First-principles data

Compound & Space group & Theory & Result \\
\hline
cubic TaIr$_{2}$Ag & Fm$\bar{3}$m, cubic & GGA-PBE & volume of the unit cell (16 atoms) 255.5 Å³ \\
rhombohedral LiPF$_{6}$ & R$\bar{3}$, rhombohedral & r²SCAN & unit cell volume (hexagonal axes) 257.4 Å³; number of atoms in the cell 24 \\
hexagonal K$_{6}$PdTe$_{2}$ & P$\bar{6}$2m, hexagonal & r²SCAN & conventional cell volume 349.0 Å³; number of atoms in the cell 9 \\
hexagonal SrSn$_{3}$O$_{4}$ & P$\bar{6}$2c, hexagonal & r²SCAN & cell volume V 290.9 Å³; number of atoms in the cell 16 \\
NiRhAl2 & P4/mmm & r²SCAN & cell volume 50.44 Å³; number of formula units Z 1 \\
L11 PtCu & - & GGA-PBE & volume of the conventional unit cell (hexagonal axes, Z = 3) 84.27 Å³ \\
cubic PdNi$_{3}$S$_{4}$ & P$\bar{4}$3m, cubic & r²SCAN & volume of the conventional unit cell (8 atoms) 130.5 Å³ \\
monoclinic Zr$_{2}$MoO$_{4}$(PO$_{4}$)$_{2}$ & C2/c, monoclinic & r2SCAN+U & unit-cell volume 1132 Å³; number of atoms in the cell 68; volume per atom 16.65 Å³ \\
Yb$_{2}$CdS$_{4}$ thiospinel & - & B3LYP & unit cell volume 1429 Å³; number of formula units Z 8 \\
tetragonal AgCu$_{5}$ & P4/mmm, tetragonal & HSE & cell volume V (Z = 1) 77.99 Å³ \\
Zr2MoIn & P4/mmm & r²SCAN & unit cell volume 81.83 Å³; number of formula units Z 1 \\
cubic Au$_{2}$In & Fd$\bar{3}$m, cubic & PET-OMat-S (machine-learned potential) & unit cell volume 501.0 Å³; number of formula units Z 8 \\
hexagonal EuYbSnCl$_{6}$ & P$\bar{6}$, hexagonal & r2SCAN+rVV10 & conventional cell volume (Z = 1) 210.6 Å³ \\
Al & - & GGA-PBEsol & unit cell volume (4 atoms) 64.69 Å³; volume per atom 16.17 Å³ \\
cubic PbTiO$_{3}$ & Pm$\bar{3}$m, cubic & GGA-PBEsol & volume of the conventional unit cell (Z = 1) 60.22 Å³ \\
trigonal Ta$_{2}$NbTi$_{3}$C$_{3}$ & P3m1, trigonal & r2SCAN+D3(BJ)-ATM & unit cell volume 120.1 Å³; number of atoms in the cell 9 \\
CdI2-type VCl$_{2}$ & - & GGA-PBE & unit cell volume 74.19 Å³; number of formula units Z 1 \\
RbSeS4 & P-1 & r2SCAN+rVV10 & unit cell volume (12 atoms) 334.2 Å³ \\
orthorhombic CdSb$_{2}$ & Pna2$_{1}$, orthorhombic & rSCAN & volume of the unit cell (12 atoms) 433.2 Å³; volume per atom 36.10 Å³ \\
cubic Zr$_{6}$AuSn & Pm$\bar{3}$, cubic & HSE & volume of the unit cell (Z = 1) 171.7 Å³ \\
monoclinic BaCo$_{2}$O$_{4}$ & P2$_{1}$/m, monoclinic & r2SCAN+U & cell volume (Z = 2) 172.6 Å³; volume per atom 12.33 Å³ \\
diamond (C) & - & PBEsol+D3(BJ) & unit cell volume 44.50 Å³; number of atoms in the cell 8 \\
rhombohedral Pb$_{4}$SnSSe$_{4}$ & R3m, rhombohedral & PET-MAD-S 1.6 (machine-learned potential) & volume of the unit cell (hexagonal axes) 858.1 Å³; number of atoms in the cell 30 \\
tetragonal Co$_{2}$PtFe$_{4}$ & I4mm, tetragonal & r²SCAN & cell volume (14 atoms) 170.0 Å³ \\
tetragonal Rh$_{3}$Ga & I4/mmm, tetragonal & LDA & unit-cell volume 106.9 Å³; number of atoms in the cell 8 \\
rhombohedral Sr$_{3}$CoIrO$_{6}$ & R$\bar{3}$c, rhombohedral & r²SCAN & cell volume V (hexagonal axes) 885.1 Å³; number of atoms in the cell 66; volume per atom 13.41 Å³ \\
Pb & Im-3m & GGA-PBE & volume of the unit cell 63.95 Å³; number of atoms in the cell 2 \\
cubic CaLa$_{2}$Se$_{4}$ & Fd$\bar{3}$m, cubic & PET-MAD-S 1.6 (machine-learned potential) & unit cell volume 1918 Å³; number of atoms in the cell 56 \\
LaMgSi & I4/mmm & r²SCAN & unit cell volume (12 atoms) 298.8 Å³ \\
La6As2PSb3 & C2/m & rev-vdW-DF2 & volume of the unit cell (Z = 2) 763.8 Å³ \\
Chevrel-phase TlMo$_{6}$S$_{8}$ & - & r²SCAN & unit cell volume (hexagonal axes) 881.5 Å³; number of formula units Z 3 \\
orthorhombic SnAsSe & Pnna, orthorhombic & LDA & unit cell volume 649.1 Å³; number of formula units Z 8 \\